Calculated properties

C16H4I4N4 [P-1]; r²SCAN+D3(BJ)-ATM; unit-cell volume: 426.8 Å³; number of formula units Z: 1
Sr₅Ga₅Bi [P6̄m2, hexagonal]; DFT-r2SCAN; unit cell volume: 306.7 Å³; number of formula units Z: 1
Au2MoO4 [Fd-3m]; DFT-PBEsol; volume of the unit cell (Z = 8): 804.2 Å³
Ti₄Al [I4/m, tetragonal]; optB88-vdW; unit cell volume: 166.8 Å³; number of formula units Z: 2; volume per atom: 16.68 Å³
PtSnS [Pca2₁, orthorhombic]; r²SCAN+rVV10; cell volume V: 231.1 Å³; number of formula units Z: 4; volume per atom: 19.26 Å³
WSTe [R3m, rhombohedral]; PBE+D3(BJ); unit cell volume (hexagonal axes): 180.1 Å³; number of atoms in the cell: 9
Ba₂AgO₄ [I4/mmm, tetragonal]; SevenNet-l3i5 (machine-learned potential); unit-cell volume: 238.7 Å³; number of formula units Z: 2; volume per atom: 17.05 Å³
Ga₇P₃As₂Sb₂ [R3m, rhombohedral]; DFT-HSE06; volume of the conventional unit cell (hexagonal axes, 42 atoms): 983.9 Å³; volume per atom: 23.43 Å³
La₅Ru₂Sn [I4/mcm, tetragonal]; DFT-r2SCAN; cell volume V: 924.5 Å³; number of atoms in the cell: 32
Ta₂Ru₄SnGe [P4/mmm, tetragonal]; DFT-r2SCAN; unit cell volume (8 atoms): 122.5 Å³
W₂Mo₂Re [I4/mmm, tetragonal]; DFT-PBEsol; cell volume (10 atoms): 153.3 Å³
Ba₂MoO₄ [I4/mmm, tetragonal]; r²SCAN+rVV10; cell volume V (14 atoms): 217.1 Å³; volume per atom: 15.51 Å³
HfNb₃Si₃Ge [Pm, monoclinic]; MACE-MPA-0 (machine-learned potential); cell volume V: 128.5 Å³; number of atoms in the cell: 8; volume per atom: 16.06 Å³
KCu₂ZnH₅ [I4/mcm, tetragonal]; DFT-r2SCAN; volume of the unit cell: 409.0 Å³; number of atoms in the cell: 36; volume per atom: 11.36 Å³
In2BiSe [P4/mmm]; DFT-PBEsol; unit cell volume (4 atoms): 109.0 Å³; volume per atom: 27.25 Å³
CaPbTi₂O₆ [Pmm2, orthorhombic]; DFT-PBE; volume of the conventional unit cell: 135.8 Å³; number of formula units Z: 1
MgZn₂Te₃ [P3m1, trigonal]; MACE-MPA-0 (machine-learned potential); cell volume: 377.6 Å³; number of formula units Z: 2
t-Se; PBEsol+D3(BJ) (remark: doubtful: it relaxed to a cell whose proportions differ from the given one's by over 8%); volume of the conventional unit cell (3 atoms): 66.81 Å³; volume per atom: 22.27 Å³
TaMnB₄ [R3m, rhombohedral]; MACE-MPA-0 (machine-learned potential); conventional cell volume (hexagonal axes): 158.5 Å³; number of formula units Z: 3
CsKLi₂Se₂ [P4mm, tetragonal]; r²SCAN+rVV10; unit-cell volume: 160.7 Å³; number of formula units Z: 1
GaAl₃N₄ [R3m, rhombohedral]; PET-OMAD-S (machine-learned potential); unit cell volume (hexagonal axes, 24 atoms): 257.2 Å³
VSe2 [P63mc]; r²SCAN+D3(BJ) (remark: doubtful); unit cell volume: 123.1 Å³; number of atoms in the cell: 6; volume per atom: 20.52 Å³
Sc₃Ni₂Zn₃ [Cmcm, orthorhombic]; DFT-r2SCAN; conventional cell volume (Z = 4): 528.6 Å³
ZnV₂O₄ [I4₁/a, tetragonal]; r²SCAN+U; unit cell volume (Z = 4): 297.6 Å³; volume per atom: 10.63 Å³